DFT-HSE06 predicts that GaAl₂Sb₃ in P6₃mc, No. 186 has a unit-cell volume of 350.5 Å³ and a number of atoms in the cell of 12. DFT-r2SCAN predicts that AgSn₂Sb in Imma, No. 74 has a volume of the conventional unit cell (32 atoms) of 843.1 Å³. vdW-DF3-opt2 predicts that BaZn₂GeGa in I4mm, No. 107 has a unit cell volume (Z = 2) of 214.5 Å³ and a volume per atom of 21.45 Å³. r2SCAN+rVV10 gives InTa3S6 in R32 a volume of the conventional unit cell (hexagonal axes) of 624.0 Å³, a number of formula units Z of 3 and a volume per atom of 20.80 Å³. DFT-r2SCAN gives Sr₂CuO₂F₂ in Cmce, No. 64 a unit-cell volume (28 atoms) of 397.0 Å³ and a volume per atom of 14.18 Å³. DFT-HSE06 gives K₂TeSe₃ in P2₁/c, No. 14 a cell volume V of 914.1 Å³, a number of formula units Z of 4 and a volume per atom of 38.09 Å³. MACE-MPA-0 (machine-learned potential) predicts that Cs2SnF6 in P-3m1 has a unit cell volume (9 atoms) of 188.8 Å³ and a volume per atom of 20.97 Å³. DFT-PBE predicts that TiVC2 in R-3m has a cell volume V (hexagonal axes) of 114.9 Å³ and a number of atoms in the cell of 12. EAM (force field) predicts that Co₅Pt in Cmmm, No. 65 has a cell volume (12 atoms) of 139.2 Å³. DFT-r2SCAN predicts that antiperovskite Li₃OBr has a unit cell volume of 61.75 Å³ and a number of formula units Z of 1. DFT-r2SCAN gives GaAlP2 in Pmm2 a unit cell volume of 244.5 Å³ and a number of formula units Z of 3. DFT-PBEsol gives TiWCo₆ in P6̄m2, No. 187 a volume of the unit cell (8 atoms) of 88.47 Å³ and a volume per atom of 11.06 Å³. MS2 predicts that MgZrO₃ in P4mm, No. 99 has a volume of the conventional unit cell (5 atoms) of 70.39 Å³. HSEsol gives CaF2-type CoSi₂ a unit cell volume of 146.0 Å³, a number of formula units Z of 4 and a volume per atom of 12.17 Å³. PET-OMAD-S (machine-learned potential) predicts that BeCd₂SeTe₂ in P3m1, No. 156 has a cell volume (6 atoms) of 169.1 Å³. r2SCAN+rVV10 predicts that AgMgGaTe3 in Cc has a cell volume (Z = 4) of 751.0 Å³. DFT-HSE06 gives Sc₂As in P6̄2m, No. 189 a unit-cell volume of 178.9 Å³ and a number of formula units Z of 3. DFT (LDA) predicts that Al₄PAs₂Sb in R3m, No. 160 has a volume of the unit cell (hexagonal axes) of 563.1 Å³ and a number of atoms in the cell of 24. DFT-r2SCAN predicts that PbBi₂S₄ in Pnma, No. 62 has a cell volume V (28 atoms) of 730.5 Å³. vdW-DF2 gives NaLiMgS₂ in P3m1, No. 156 a unit cell volume of 104.0 Å³ and a number of formula units Z of 1. DFT-PBEsol predicts that Ag4CuAu3As4 in I-42m has a conventional cell volume of 430.5 Å³ and a number of atoms in the cell of 24. rev-vdW-DF2 predicts that ZrPt₄S₄Se₆ in P3m1, No. 156 has a unit cell volume (15 atoms) of 308.9 Å³. SevenNet-0 (machine-learned potential) predicts that HgPtF6 in R-3m (remark: doubtful: it relaxed to a cell whose proportions differ from the given one's by over 8%) has a conventional cell volume (hexagonal axes) of 427.2 Å³, a number of atoms in the cell of 24 and a volume per atom of 17.80 Å³. SevenNet-0 (machine-learned potential) gives CrPtF₆ in P1̄, No. 2 (remark: doubtful) a volume of the unit cell (8 atoms) of 104.7 Å³ and a volume per atom of 13.09 Å³. r2SCAN+rVV10 predicts that Rb₄Ag₂SbP in Amm2, No. 38 has a cell volume of 539.8 Å³ and a number of atoms in the cell of 16. DFT (LDA) gives HgTe in P3₂21, No. 154 a conventional cell volume (Z = 3) of 171.0 Å³. DFT-r2SCAN gives TaRu₃Ga₂ in P4/mmm, No. 123 a volume of the unit cell (6 atoms) of 85.74 Å³. DFT-r2SCAN predicts that cubic Mg₂Si has a unit cell volume of 253.3 Å³, a number of atoms in the cell of 12 and a volume per atom of 21.11 Å³. r2SCAN+rVV10 gives BaZnSbH in P4/nmm, No. 129 a unit cell volume (8 atoms) of 186.5 Å³ and a volume per atom of 23.31 Å³. SevenNet-l3i5 (machine-learned potential) predicts that TiCrC in R3m has a volume of the conventional unit cell (hexagonal axes) of 411.7 Å³, a number of formula units Z of 12 and a volume per atom of 11.44 Å³. DFT-r2SCAN predicts that Heusler MnCo2Sb in Fm-3m has a conventional cell volume (16 atoms) of 213.1 Å³. DFT-HSE06 predicts that NbW₂ in P2₁/m, No. 11 has a unit cell volume (6 atoms) of 98.25 Å³.